Computed values

With PET-OMat-S (machine-learned potential), we obtain for Sc₂TiAs₃ in #139 an elastic constant C44 of 35.51 GPa, a Poisson's ratio (Hill average) of 0.258, a longitudinal speed of sound in a polycrystal of 5.627 km/s, a transverse speed of sound in a polycrystal of 3.214 km/s and an elastic Debye temperature of 395.0 K.
With vdW-DF3-opt2, we obtain for Ba₂CaH₆ in #225 an elastic constant C44 of 15.10 GPa, a Poisson's ratio (Hill average) of 0.217, a longitudinal speed of sound in a polycrystal of 3.816 km/s, a transverse speed of sound in a polycrystal of 2.294 km/s and an elastic Debye temperature of 296.2 K.
Calculations on magnesium nitride (Mg₃N₂) in #194 with PET-OMAD-S (machine-learned potential) yield an elastic constant C44 of 82.95 GPa, a Poisson's ratio (Hill average) of 0.231, a longitudinal speed of sound in a polycrystal of 8.869 km/s, a transverse speed of sound in a polycrystal of 5.245 km/s and an elastic Debye temperature of 743.5 K.
As measured, Ti0.8Mo0.2 (alloy, bcc (β), Im-3m) has a Debye temperature of 305 K (calorimetric, low-temperature specific heat). With PET-OMat-S (machine-learned potential), we obtain for Ti₄Mo in #166 an elastic constant C44 of 26.21 GPa, a Poisson's ratio (Hill average) of 0.387, a longitudinal speed of sound in a polycrystal of 5.260 km/s, a transverse speed of sound in a polycrystal of 2.255 km/s and an elastic Debye temperature of 296.6 K.
Calculations on ordered In₀.₂₅Ga₀.₇₅Y in #123 with PET-OMat-S (machine-learned potential) yield an elastic constant C44 of 49.24 GPa, a Poisson's ratio (Hill average) of 0.343, a longitudinal speed of sound in a polycrystal of 3.940 km/s, a transverse speed of sound in a polycrystal of 1.927 km/s and an elastic Debye temperature of 223.9 K.
Calculations on Pb3Cd2SeTe4 in R-3m with DFT-PBEsol yield an elastic constant C44 of 25.23 GPa, a Poisson's ratio (Hill average) of 0.321, a longitudinal speed of sound in a polycrystal of 3.133 km/s, a transverse speed of sound in a polycrystal of 1.610 km/s and an elastic Debye temperature of 173.3 K.
Calculations on Y₄SiSe₃ in #139 with MACE-MPA-0 (machine-learned potential) yield an elastic constant C44 of 30.73 GPa, a Poisson's ratio (Hill average) of 0.238, a longitudinal speed of sound in a polycrystal of 5.018 km/s, a transverse speed of sound in a polycrystal of 2.942 km/s and an elastic Debye temperature of 335.2 K.
With PET-OMAD-S (machine-learned potential), we obtain for LiGaSnS₄ in #82 an elastic constant C44 of 25.21 GPa, a Poisson's ratio (Hill average) of 0.258, a longitudinal speed of sound in a polycrystal of 3.617 km/s, a transverse speed of sound in a polycrystal of 2.066 km/s and an elastic Debye temperature of 241.5 K.
Calculations on SnPAsO6 in P312 with MACE-MPA-0 (machine-learned potential) yield an elastic constant C44 of 31.33 GPa, a Poisson's ratio (Hill average) of 0.317, a longitudinal speed of sound in a polycrystal of 6.264 km/s, a transverse speed of sound in a polycrystal of 3.244 km/s and an elastic Debye temperature of 470.8 K.
Calculations on Cs₂MgBr₄ in #139 with PET-OMAD-S (machine-learned potential) yield an elastic constant C44 of 3.96 GPa, a Poisson's ratio (Hill average) of 0.306, a longitudinal speed of sound in a polycrystal of 2.594 km/s, a transverse speed of sound in a polycrystal of 1.371 km/s and an elastic Debye temperature of 138.7 K.
With PET-OMAD-S (machine-learned potential), we obtain for Ga₂Al₂P₃Sb in #156 an elastic constant C44 of 34.32 GPa, a Poisson's ratio (Hill average) of 0.280, a Vickers hardness (empirical estimate) of 5.438 GPa, a longitudinal speed of sound in a polycrystal of 5.552 km/s, a transverse speed of sound in a polycrystal of 3.067 km/s and an elastic Debye temperature of 362.4 K.
Calculations on W₂Cu₅Pt₇Pd₂ in #121 with PET-OMat-S (machine-learned potential) yield an elastic constant C44 of 77.46 GPa, a Poisson's ratio (Hill average) of 0.372, a longitudinal speed of sound in a polycrystal of 4.258 km/s, a transverse speed of sound in a polycrystal of 1.923 km/s and an elastic Debye temperature of 264.7 K.